Computed values

HSE06 gives Li2ZnAsS4 [I-42m, #121] a conventional cell volume of 330.0 Å³ and a number of formula units Z of 2.
PBE predicts that TaCoNiAl [P4mm, #99] has a conventional cell volume (Z = 1) of 52.15 Å³ and a volume per atom of 13.04 Å³.
r2SCAN+D4 predicts that HgAlCl4 [P-1, #2] has a conventional cell volume of 326.3 Å³ and a number of atoms in the cell of 12.
r²SCAN predicts that CaTaO2N [Pmc21, #26] has a conventional cell volume (20 atoms) of 245.4 Å³ and a volume per atom of 12.27 Å³.
r²SCAN predicts that InNb6Te8 [R-3, #148] has a conventional cell volume (hexagonal axes) of 1225 Å³ and a number of atoms in the cell of 45.
MACE-MPA-0 (machine-learned potential) predicts that TiVNi2Si4 [I4/mmm, #139] has a conventional cell volume of 194.5 Å³ and a number of atoms in the cell of 16.
optPBE-vdW gives RbBaAs [P63/mmc, #194] a conventional cell volume (6 atoms) of 212.4 Å³.
PBE predicts that ScNi [Pnma, #62] has a conventional cell volume (8 atoms) of 132.9 Å³ and a volume per atom of 16.61 Å³.
rVV10 gives tetrahedrite Cu12Sb4S13 a conventional cell volume (Z = 2) of 1141 Å³.
BEEF-vdW predicts that Ba2BiInSe5 [Cmc21, #36] has a conventional cell volume (36 atoms) of 1160 Å³.
r2SCAN+D3(BJ)-ATM predicts that InOH [Fddd, #70] has a conventional cell volume of 567.1 Å³, a number of atoms in the cell of 48 and a volume per atom of 11.81 Å³.
EAM (force field) predicts that MgAl [Fd-3m, #227] has a conventional cell volume of 616.4 Å³, a number of formula units Z of 16 and a volume per atom of 19.26 Å³.